formula & space group & case & functional & remark & result \\
\hline
NbO5Sb & P4/nmm, #129 & - & MS1 & - & formation energy per atom -2.0 eV atom⁻¹ \\
zinc-blende BeSe & - & Be 1s photoelectron line, reference: beryllium, in space group 194 & r²SCAN & - & VBM-referenced binding energy (BE) 111.99 eV; core-level shift 0.19 eV; ΔBE (initial-state contribution) -0.37 eV; final-state screening contribution to the chemical shift 0.56 eV \\
AuCuIn2S4 & Fmm2, #42 & - & r²SCAN & signs depend on the cell's orientation & electronic EO coefficient r42^el -1.73 pm/V; electronic EO coefficient r33^el -1.55 pm/V; electronic EO coefficient r51^el 2.47 pm/V; electronic EO coefficient r23^el -2.02 pm/V; electronic EO coefficient r13^el 2.38 pm/V \\
Au3Ba2Ge4Pt & P-4m2, #115 & - & r²SCAN & - & real permittivity ε′ at 633 nm -1.5; imaginary relative permittivity (2nk) at 633 nm 15 \\
CaZn2N2 & P-3m1 & holes & HSE06 + SOC & - & Seebeck coefficient at 900 K and a carrier concentration of 1e+18 cm⁻³ 703 uV/K; Seebeck coefficient at 900 K and a carrier concentration of 1e+19 cm⁻³ 505 uV/K; Seebeck coefficient at 900 K and a carrier concentration of 1e+20 cm⁻³ 312 uV/K; Seebeck coefficient at 900 K and a carrier concentration of 1e+21 cm⁻³ 148 uV/K \\
FOP & P2_1, #4 & uniaxially strained by +3.6% along [001] & r²SCAN+D3(BJ) & - & electron band mass 2.07 m_0 \\
F6Hg3P & P-31m, #162 & - & r²SCAN & - & density of states at the Fermi level with spin-orbit coupling 0.09 per eV per atom \\
Sr2AgAuP2 & P-6m2 & - & r²SCAN & - & shear elastic modulus 40.7 GPa; Young's modulus (Y) 101 GPa; ν 0.25; density 6.46 g/cc; bulk modulus −V(∂P/∂V) 63.3 GPa; universal anisotropy 0.32 \\
AuMg2Sr(001) slab & Cmcm, #63 & Mg termination above SrAu & r²SCAN & - & perpendicular relaxation of the outermost magnesium atoms away from the slab's central plane -0.15 Å \\
AgCrHfS4 & Imma, #74 & - & r²SCAN & - & hole eff. mass (b direction) 0.83 m_0; hole effective mass along the c axis 0.96 m_0; hole effective mass along the a axis 1.0 m_0 \\
HfMn2O6 & Pbcn, #60 & - & r²SCAN+U & - & calculated direct gap Eg^dir 2.12 eV \\
C2NOTi4 & R-3m, #166 & - & r²SCAN & - & principal component of the electric field gradient at the nitrogen site -0.23 ×10²¹ V/m²; N quadrupolar asymmetry parameter ηQ 0.00; absolute value of the nuclear quadrupole coupling constant of nitrogen 0.112 MHz; highest N NQR frequency 0.084 MHz \\